Simulation summary

When Hf3Pd4Bi2Sb2 (#121) is calculated with DFT-r2SCAN, the ratio of bulk modulus to shear modulus is 2.55, the P-wave velocity V_P is 3.97 km/s, the transverse sound velocity is 2.01 km/s, the Debye velocity is 2.26 km/s, the Θ_D is 235 K and the minimum lattice thermal conductivity κ_min is 0.54 W/m-K.
We ran r²SCAN+rVV10 on RbLiSr2I6 (#146) and found that its ⟨q_Bader⟩(Rb) is 0.82 e, its ⟨q_Bader⟩(Li) is 0.92 e, its ⟨q_Bader⟩(Sr) is 1.55 e and its ⟨q_Bader⟩(I) is -0.81 e.
When SrHfGeO5 (C2/c) is calculated with DFT-r2SCAN, the vibrational contribution to the free energy at 50 K is 65 meV atom⁻¹, the vibrational contribution to the free energy at 100 K is 63 meV atom⁻¹, the vibrational contribution to the free energy at 200 K is 52 meV atom⁻¹, the vibrational contribution to the free energy at 298 K is 34 meV atom⁻¹, the vibrational contribution to the free energy at 600 K is -59 meV atom⁻¹ and the vibrational contribution to the free energy at 1000 K is -238 meV atom⁻¹.
We ran DFT-r2SCAN on Ca13Y6F43 (#146) and found that its number of interstitial electrons per formula unit is 0.04.
We ran DFT-r2SCAN on AgCrUS4 (#74) and found that its magnetization is 0.38 T and its spin polarization P at the Fermi energy is 100 %.
When Pd2AuO4 (#88) is calculated with DFT-r2SCAN, the calculated band gap is 0.00 eV.
We ran DFT-r2SCAN on Y2MnFeSi2 (#115) and found that its d ln μ/d ln V of the magnetic moment μ is 0.86 and its hydrostatic bulk modulus is 87.0 GPa.
We ran DFT-r2SCAN on W2AlSi3 (#99) and found that its mean Bader atomic volume of tungsten is 18.0 Å3, its mean Bader atomic volume of aluminum is 5.6 Å3 and its mean Bader atomic volume of silicon is 13.8 Å3.
We ran DFT-r2SCAN on Y2RuAg (#123) and found that its shortest Y–Ru bond length is 2.94 Å and its shortest Y–Ag bond length is 3.16 Å.
We ran r²SCAN+rVV10 with HSE06 band edges on tetragonal zirconia-structured ZrO2(101) with a CoAl(110) overlayer and found that its n-type SBH is 1.59 eV.
We ran HSE06+D3(BJ) on bromoform (CHBr3) (#173) and found that its calculated band gap is 5.01 eV.
We ran PBEsol+DMFT on CaCoSn (#129) and found that its max. long-lived d moment (PM state) is 0.667 Bohr magnetons, its largest instantaneous d-electron local moment is 1.512 Bohr magnetons and its m*/m_band is 2.136.